Computed values

We ran GGA-PBEsol on CaCu5 in P6/mmm and found that its formation enthalpy is -0.11 eV/atom. When Eu4Be3Si5 in No. 187 is calculated with r2SCAN meta-GGA, the formation enthalpy is -0.54 eV/atom. When rock-salt SrO is calculated with the Bethe-Salpeter equation (on r2SCAN's bands), the Eb^BSE (lowest singlet exciton) is 0.516 eV, the splitting between the lowest singlet and the lowest bright exciton is 8 meV, the E(first non-dark singlet) − E(S1) is 8 meV, the total oscillator strength per unit volume of the lowest-energy bright exciton is 4.33 per nm³, the polarization-maximized oscillator strength of the lowest bright excitonic transition is 4.3 per nm³ and the singlet–triplet energy gap ΔEST is 45.8 meV. When CsNaO in No. 166 is calculated with r2SCAN+rVV10, the magnetic moment is 0.00 μ_B/atom. We ran an optimally tuned hybrid (PBE-based, with a spin-orbit correction) on BaTaO2N in Pmc21 and found that its calculated direct–fundamental bandgap difference (optimally tuned hybrid functional) is 0.00 eV. We ran r2SCAN meta-GGA on BaFe2N3 in No. 36 and found that its mass per unit volume is 5.89 g cm⁻³, its energy relative to competing phases is 55 meV atom⁻¹, its cohesive energy of the solid is 4.69 eV/atom and its density of states at the Fermi energy is 0.33 per eV per atom. When Ba2Ca4Br9Cl3 in Pm is calculated with GGA-PBE, the mass per unit volume is 3.20 g cm⁻³, the energy relative to competing phases is 23 meV atom⁻¹ and the cohesive energy of the solid is 3.77 eV/atom. When SrIr2Al in R-3m is calculated with r2SCAN meta-GGA, the formation enthalpy is -0.60 eV/atom. We ran GGA-PBEsol on TiWMoNi in F-43m and found that its lowest zone-centre optic mode frequency (negative when imaginary) is 145.7 cm-1. We ran r2SCAN+rVV10 on SrSbO2Cl in No. 63 and found that its highest value of the Brillouin figure n⁷p²/(ρv) is 245.8 10⁻⁹ m² s/kg, its pressure derivative of the average refractive index (dn/dP) is 10.47 10⁻³ per GPa, its max. stress optical coefficient (SOC) is 7.22 per TPa and its maximum acousto-optical figure of merit n⁶p²/(ρv³) for longitudinal sound waves is 9.30 10⁻¹⁵ s³/kg. When FeIrCl6 in No. 163 is calculated with r2SCAN+U+rVV10, the magnetic moment is 0.00 μ_B/atom. We ran PBE force theorem on MnCrSeS in Cm (transition: Néel) and found that its Curie–Weiss temperature from the magnetic force theorem is -1098 K.